rhombohedral PbCd3S2Se2 in R3m, No. 160 / DFT-PBEsol / unit-cell volume (hexagonal axes, 24 atoms): 684.3 Å³
hexagonal CaZnO2 in P-6m2, No. 187 / DFT-PBE / unit cell volume (Z = 1): 57.59 Å³
CaMgO2 in Pmmn / optB88-vdW / cell volume V (Z = 2): 95.17 Å³ / volume per atom: 11.90 Å³
triclinic NiV2O6 / r²SCAN+U / unit cell volume: 293.5 Å³ / number of formula units Z: 3
TiIrRhZn in F-43m / DFT-r2SCAN / unit cell volume: 223.9 Å³ / number of formula units Z: 4
SiNbAlC in P-3m1 / PET-OMat-S (machine-learned potential) / cell volume: 110.1 Å³ / number of formula units Z: 2
NaCuO2 in Cmcm / r²SCAN+U / volume of the unit cell (Z = 4): 182.4 Å³
SnSi3 in R3m / DFT (LDA) / conventional cell volume (hexagonal axes): 271.1 Å³ / number of formula units Z: 3
cubic Ca2Hg3Tl3 in Pn-3m, No. 224 / DFT-r2SCAN / unit cell volume (Z = 2): 421.3 Å³
orthorhombic RbNiF4 in Pmmn, No. 59 / PBE+U / volume of the conventional unit cell: 366.0 Å³ / number of formula units Z: 4
La2CuMn3Ge4 in P-4m2 / DFT-PBE / cell volume V: 189.6 Å³ / number of formula units Z: 1
tetragonal BaNiRhP2 in I-4m2, No. 119 / MACE-MPA-0 (machine-learned potential) / cell volume (10 atoms): 196.6 Å³
monoclinic CsTl2PuBr6 in P21/c, No. 14 / r²SCAN+U / unit cell volume: 810.8 Å³ / number of atoms in the cell: 20
Li2RaTe2 in I4/mmm / DFT-PBE / unit cell volume (10 atoms): 299.1 Å³
monoclinic Ta4Nb3MoC6 in Pm, No. 6 / PET-OMat-S (machine-learned potential) / cell volume: 173.2 Å³ / number of atoms in the cell: 14
Hf3TiRh2 in P4mm / DFT-PBEsol / unit cell volume: 104.1 Å³ / number of formula units Z: 1